Computed values

formula & space group & case & functional & work function [eV] \\
\hline
ScZnIn(11$\bar{2}$0) surface & #186 & thickness t = 4.5 Å & DFT-PBEsol & 4.17 \\
Cr$_{3}$IrN(110) surface & #221 & terminated by 2 Cr over CrIrN & DFT-r2SCAN & 4.36 \\
CoRu$_{7}$(10$\bar{1}$1) surface & #187 & terminated by 2 Ru over CoRu & DFT-r2SCAN & 4.57 \\
Au$_{3}$Cu$_{7}$(100) surface & #12 & thickness t = 6.6 Å & DFT-PBEsol & 4.75 \\
ScGeTe(100) surface & #129 & thickness t = 9.6 Å & DFT-PBEsol & 4.39 \\
La5Sn3 & I4/mcm & (110) surface, ending in La2Sn2 over 2 La & DFT-r2SCAN & 3.25 \\
Hf$_{2}$Ru(101) surface & #123 & thickness t = 12.3 Å & DFT-PBEsol & 3.92 \\
LiCo$_{3}$Ga$_{4}$(112) surface & #47 & - & DFT-r2SCAN & 4.02 \\